Computed values

DFT-r2SCAN gives monoclinic Zn3TiVN5(10-2) surface [P21] (remark: may be polar) a surface energy of 1.58 J m⁻².